Crystal & Symmetry & System & Functional & Remark & Heat of formation [eV/atom] & measured \\
\hline
CsClO4 & I41/amd & - & PBE0 & - & -0.65 & CsClO4 (Pnma): formation enthalpy -443.1 kJ/mol (298 K) \\
hexagonal TiRhSi & No. 189 & - & r2SCAN & - & -1.00 & - \\
orthorhombic Ca₂WPN₅ & No. 26 & - & r2SCAN & - & -1.04 & - \\
Zr4C3N & Pm-3m & - & PBE & doubtful: it includes the strain energy of another functional's geometry & -1.26 & - \\
rhombohedral Pt₃SnPbTeS & No. 160 & 1 + 1 superlattice & PBEsol & doubtful: it relaxed to a cell whose proportions differ from the given one's by over 8% & -0.27 & - \\
rhombohedral Ni₂InSbO₆ & No. 146 & - & r2SCAN & - & -1.50 & - \\
tetragonal NaAlSi & No. 129 & - & PET-OMAD-S (machine-learned potential) & - & -0.09 & - \\
hexagonal Ca₈Ni & No. 187 & - & r2SCAN & - & 0.00 & - \\
ilmenite-type cobalt titanate & - & - & PBE+rVV10L & doubtful: it includes the strain energy of another functional's geometry & -2.17 & formation enthalpy -291.5 kcal/mol (298 K) \\
Na2SiO3 & Cmc21 & no spin & HSE06 & - & -2.43 & Na2SiO3 (Cmc21): formation enthalpy -1554.9 kJ/mol (298 K) \\
tetragonal ordered AlSb₀.₅As₀.₅ & No. 115 & - & HSEsol & - & -0.40 & - \\
NaWF6 & Immm & - & r²SCAN+U & - & -2.90 & NaWF6 (phase not stated): formation enthalpy -2211 kJ/mol (single crystal) \\
hexagonal LaAlSi & No. 187 & - & r2SCAN & - & -0.74 & - \\
LiIn2 & P63/mmc & - & r2SCAN & - & -0.22 & - \\
WMo2O9 & Amm2 & - & r²SCAN+D4 & - & -2.11 & - \\
monoclinic LaVOSe₂ & No. 12 & - & r²SCAN+rVV10 & - & -2.25 & - \\
tetragonal Sr₃Yb₂F₁₀ & No. 139 & - & r2SCAN & - & -4.15 & - \\
cubic ScHfTcPt & No. 216 & - & r2SCAN & - & -0.88 & - \\
Tl5Se2I & I4/mcm & - & HSE06+D3 & - & -0.46 & formation enthalpy -345.3 kJ/mol (298 K, EMF) \\
tetragonal TaRhAl₂ & No. 123 & - & RPBE & - & -0.48 & - \\
triclinic V₂Fe₇Pb₄O₁₇ & No. 1 & - & PBE+U & - & -1.71 & - \\
tetragonal LaOsIrSi₂ & No. 119 & - & r²SCAN+rVV10 & - & -0.96 & - \\
monoclinic AlSi₂P₅ & No. 8 & - & r2SCAN & - & -0.26 & - \\
hexagonal V₂GaN & No. 194 & - & r2SCAN & - & -0.86 & - \\